Compound; Symmetry; Method; Result
RbCeTe2; R-3m; r²SCAN; unit cell volume (hexagonal axes, 12 atoms) 488.5 Å³
Ta5SbAs3; Cm; GGA-PBEsol; cell volume (18 atoms) 333.7 Å³
Cd4SSeTe2; Pm; GGA-PBE; "unit cell volume (8 atoms) 255.7 Å³; volume per atom 31.96 Å³"
Ti3Ni; Pm-3m; GGA-PBEsol; "unit cell volume 58.54 Å³; number of formula units Z 1"
delafossite CoPdO2; R-3m; r2SCAN+rVV10; unit cell volume (hexagonal axes, 12 atoms) 121.6 Å³
SrPd3; R-3m; r²SCAN; "unit cell volume (hexagonal axes) 696.2 Å³; number of atoms in the cell 36"
Pb2SSe; R-3m; GGA-PBEsol; "volume of the unit cell (hexagonal axes, 12 atoms) 323.0 Å³; volume per atom 26.92 Å³"
NbSe2; P63/mmc; optB88-vdW; "volume of the conventional unit cell 138.4 Å³; number of formula units Z 2"